formula & space group & case & method & remark & result & experiment \\
\hline
CsTaOBrCl$_{3}$ & P1 & - & SevenNet-l3i5+D3(BJ) (machine-learned potential) & - & mean atomic volume 27.0 Å³ per atom & - \\
CuNO$_{3}$ & R$\bar{3}$c & - & r²SCAN & - & closest N–O contact distance 1.27 Å; closest Cu–O contact distance 2.16 Å & - \\
Ti$_{4}$N$_{3}$ & Cmmm & - & r²SCAN & - & high-energy cut-off of the phonon spectrum 79 meV & - \\
Fe$_{2}$Pd & Fd$\bar{3}$m & - & HSE06 & - & electronic DOS in a window of about ±0.2 eV centered on the Fermi energy 0.373 states/eV per atom; spin polarization near E$_{F}$ -44.67 %; maximum atom-resolved spin moment 3.139 Bohr magnetons & - \\
AgCu$_{2}$PS$_{4}$ & I$\bar{4}$2m & Mg at the Cu position (MgCu) & r2SCAN with HSE06 band edges & further charges may be stable & trap level E$_{t}$ − E$_{v}$ (+/-) 1.98 eV; trap depth E$_{c}$ − E$_{t}$ (+/-) 0.55 eV & - \\
Rb2AuH & Cmcm & - & r2SCAN+SOC & - & energy separation of the spin-split valence bands 0.00 meV; α (VB spin splitting) 0.00 eV Å; conduction-electron spin splitting 0.00 meV; spin-splitting coefficient α$_{CB}$ 0.00 eV Å & - \\
PtTe$_{2}$ & Pa$\bar{3}$ & - & PBEsol & - & Voigt–Reuss–Hill shear modulus 29.73 GPa; Young's modulus (Voigt–Reuss–Hill average) 81.62 GPa; elastic constant C$_{11}$ 145.8 GPa; elastic constant C$_{12}$ 87.66 GPa; elastic constant C$_{44}$ 30.15 GPa; ν$_{VRH}$ 0.373 & - \\
YMnSi & P4/nmm & - & r²SCAN & not an altermagnet & current spin polarization P (maximized over direction) 0.00 %; maximal altermagnetic spin-splitting energy 0.00 eV; average altermagnetic (AM) splitting of opposite-spin bands 0.000 eV & - \\
La2PtCu & Amm2 & - & MACE-MPA-0 (machine-learned potential) & - & lowest optical phonon frequency at Γ (imaginary shown as negative) 63.08 cm⁻¹ & - \\
VMnRuGe & F$\bar{4}$3m & - & r²SCAN & - & C$_{abs}$/V of a small sphere in water (400–700 nm) 6.6 μm²/μm³; C$_{abs}$/V of a small sphere in water (700–1350 nm) 0.95 μm²/μm³ & - \\
Ir$_{3}$Si & I4/mcm & isolated As impurity & r²SCAN & it replaces Si & heat of solution ΔH$_{sol}$ at the solubility limit 0.83 eV; ΔV 3.0 Å³ per solute atom & - \\
Sc$_{3}$As$_{2}$ & P4/m & - & r²SCAN & - & elastic stiffness constant C$_{16}$ 5.6 GPa & - \\
fluorite-type CuAl$_{2}$ & Fm$\bar{3}$m & - & r²SCAN & - & calculated density 4.14 g cm⁻³; E$_{coh}$ per atom 3.90 eV per atom; density of states at the Fermi energy 0.271 per eV per atom & CuAl2 (I4/mcm): density 4.35 g/cm³ \\
SrAlB$_{2}$O$_{6}$ & R$\bar{3}$ & - & HSE06 & - & lowest optical phonon frequency at Γ (imaginary shown as negative) 80.16 cm⁻¹ & - \\
olivine-type Li$_{2}$ZnI$_{4}$ & - & - & r2SCAN+rVV10 & - & frequency of the highest phonon mode 281 cm⁻¹; highest LO phonon frequency at Γ 281 cm⁻¹; phonon band centre 117 cm⁻¹; T$_{D}$ derived from the average phonon frequency 224 K; largest phonon band gap 31 cm⁻¹; ZPVE 21.7 meV/atom & - \\
KNa$_{2}$Ni$_{2}$O$_{4}$ & P2$_{1}$/c & - & HSE06 & - & calculated E$_{g}$ 2.24 eV & - \\
Ta$_{3}$Nb$_{2}$Bi & Cmmm & - & LDA & - & electronic DOS in a window of about ±0.4 eV centered on the Fermi energy 0.759 states/eV per atom & - \\
FeNi7 & Fm-3m & on the lattice of FePd7 & PBEsol+SOC & - & magnetization M 1.01 Bohr magnetons per atom & - \\
KYZnTe$_{3}$ & Cmcm & - & r2SCAN+rVV10 & - & mean atomic volume 32.4 Å³ per atom & - \\
MnTe2O5 & Pbcn & - & HSE06, on the structure from r2SCAN+U & - & electronic dielectric constant 4.11 & - \\
Zr2N2Se & P63/mmc & Si substituting for N, 1 in 16 & HSE06 & - & calculated largest energy gap near the Fermi level 0.514 eV; calculated energy of the lowest unoccupied state relative to the highest occupied state 0.132 eV; maximum atom-resolved spin moment 0.144 Bohr magnetons & - \\
Ga$_{2}$AlPAs$_{2}$ & I$\bar{4}$m2 & at p = 2 GPa & PET-OMat-S (machine-learned potential) & - & mean atomic volume 22.1 Å³ per atom & - \\
MoMn$_{2}$P$_{12}$ & C2/c & evaluated at temperature T = 300 K & r²SCAN & - & a-axis phonon thermal conductivity κ$_{ph}$ 30 W/m-K; LTC along the b-axis 31 W/m-K; c-axis lattice thermal conductivity 26 W/m-K & - \\
Ra2CeAmO6 & Fm-3m & - & r²SCAN & - & mean atomic volume 17.7 Å³ per atom & - \\